[MACE-MPA-0 (machine-learned potential)] Bi1 Ca1 O3 (space group #148): volume of the unit cell (hexagonal axes, 30 atoms) = 462.2 Å³, volume per atom = 15.41 Å³
[DFT (PBEsol)] Cd6 Hg1 Mg5 S6 Te6 (space group #157): volume of the unit cell (24 atoms) = 689.5 Å³, volume per atom = 28.73 Å³